DFT results

Task: estimate the r2SCAN+rVV10 result for GaGeTe3 (space group Cmc21).
Answer: mean Bader basin volume (Ga) 17.9 Å³, mean Bader basin volume (Ge) 18.4 Å³ and mean Bader basin volume (Te) 37.3 Å³

Task: estimate the r2SCAN+rVV10 result for HgHfS$_{2}$ (space group #156).
Answer: energy above hull 58 meV/atom, cohesive energy 4.69 eV/atom, density 7.23 g/cm³ and formation energy with spin-orbit coupling -1.275 eV/atom

Q: What does SOGGA11 give for C15 TiCo$_{2}$ (space group #227)?
A: The density of states within about 0.4 eV of the Fermi level is 1.597 states/eV per atom.

Task: estimate the r2SCAN with HSE06 band edges result for a La dopant on a Ba site in cubic double perovskite Ba$_{2}$MgWO$_{6}$ (remark: further charges may be stable).
Answer: transition level above valence band (+1/0) 3.62 eV and transition level below conduction band (+1/0) 0.70 eV

Q: What does r2SCAN give for LiIr$_{3}$ (space group #44)?
A: The unscreened plasma energy of free electrons is 6.23 eV, the least unscreened plasma energy over polarisations is 4.78 eV, the plasmonic quality −ε1/ε2 at 633 nm is 0.14, the sunlight absorbed by an opaque piece is 31 %, the daylight through a 10 nm film is 11 % and the width of hyperbolic range is 0.00 eV.

Q: What does r2SCAN+rVV10 give for Li$_{3}$HoEr$_{2}$Te$_{6}$ (space group #12)?
A: The electron effective mass is 0.39 m_e.

Task: estimate the r2SCAN result for Ca2CoAl4Ge2 (space group I4/mmm).
Answer: plasma frequency 2.95 eV, rms Fermi velocity 5.21 ×10⁵ m/s, resistivity times mean free path 30.6 ×10⁻¹⁶ Ω m², lowest plasma frequency 1.68 eV, highest plasma frequency 3.41 eV and resistivity times mean free path along best axis 23.4 ×10⁻¹⁶ Ω m²

Q: What does r2SCAN+rVV10 with HSE06 band edges give for an orthorhombic AlTaO$_{4}$ (001)/tetragonal InPS$_{4}$ (100) heterostructure?
A: The valence offset (film less substrate) is -1.60 eV and the conduction offset (film less substrate) is -0.0870 eV.

Q: What does r2SCAN+rVV10 give for (N$_{2}$H$_{5}$)$_{2}$(C$_{2}$N$_{8}$) (space group #2)?
A: The electron density of states mass is 6.0 m_e, the effective density of conduction states at 300 K is 3.7e+20 per cm³, the distance to the next conduction band is 0.28 eV, the hole mass is 2.8 m_e, the hole density of states mass is 5.5 m_e and the effective density of valence states at 300 K is 3.2e+20 per cm³.

Task: estimate the HSE06 + spin-orbit coupling result for mobile electrons in Na$_{2}$AgAs (space group #63).
Answer: Seebeck coefficient at 900 K (doping 1e+18 per cm³) -598 μV/K, Seebeck coefficient at 900 K (doping 1e+19 per cm³) -403 μV/K, Seebeck coefficient at 900 K (doping 1e+20 per cm³) -218 μV/K and Seebeck coefficient at 900 K (doping 1e+21 per cm³) -86 μV/K

Q: What does r2SCAN+rVV10 give for K$_{2}$MnS$_{2}$ (space group #72)?
A: The mean phonon frequency (K) is 117 cm-1, the mean phonon frequency (Mn) is 175 cm-1 and the mean phonon frequency (S) is 201 cm-1.

Task: estimate the HSE06 + spin-orbit coupling result for mobile electrons in zinc-blende BeSe.
Answer: Seebeck coefficient at 900 K (doping 1e+18 per cm³) -609 μV/K, Seebeck coefficient at 900 K (doping 1e+19 per cm³) -411 μV/K, Seebeck coefficient at 900 K (doping 1e+20 per cm³) -220 μV/K and Seebeck coefficient at 900 K (doping 1e+21 per cm³) -75 μV/K